{"formula": "monoclinic Nb₂O₈VW", "sg": "Pm, #6", "xc": "DFT (r2SCAN)", "remark": "another spin order may be lower", "total spin moment [μB/formula unit]": 2.53}
{"formula": "orthorhombic CaO₄V₂", "sg": "Fddd, #70", "xc": "r²SCAN+U", "total spin moment [μB/formula unit]": 0.00}
{"formula": "tetragonal CrNTi", "sg": "P4/nmm, #129", "xc": "DFT (r2SCAN)", "total spin moment [μB/formula unit]": 0.00}
{"formula": "zinc-blende BePo", "sg": "F-43m", "xc": "r²SCAN+rVV10", "total spin moment [μB/formula unit]": 0.00}
{"formula": "CuAl2AsSe2", "sg": "I-4m2", "xc": "hybrid DFT (HSE06)", "total spin moment [μB/formula unit]": 0.00}
{"formula": "monoclinic Cr₂In₄S₇Se", "sg": "Cm, #8", "xc": "DFT (PBEsol)", "remark": "another spin order may be lower", "total spin moment [μB/formula unit]": 6.32}
{"formula": "monoclinic AgF₃K", "sg": "P2₁/c, #14", "xc": "DFT (r2SCAN)", "remark": "the magnetic order is undecided", "total spin moment [μB/formula unit]": 0.00}
{"formula": "trigonal GdO₃Sc", "sg": "P3m1, #156", "xc": "DFT (PBE)", "remark": "another spin order may be lower", "total spin moment [μB/formula unit]": 7.0}
{"formula": "orthorhombic CuF₆Mn₂", "sg": "Cmc2₁, #36", "xc": "r²SCAN+U", "total spin moment [μB/formula unit]": 9.0}
{"formula": "cubic K₂O₁₂TiW₃", "sg": "Pn3̄m, #224", "xc": "r²SCAN+U", "total spin moment [μB/formula unit]": 0.00}
{"formula": "monoclinic F₅Mo", "sg": "C2/c, #15", "xc": "DFT (r2SCAN)", "total spin moment [μB/formula unit]": 1.00}
{"formula": "monoclinic Mg₂O₃V", "sg": "C2/m, #12", "xc": "HSE12", "total spin moment [μB/formula unit]": 0.00}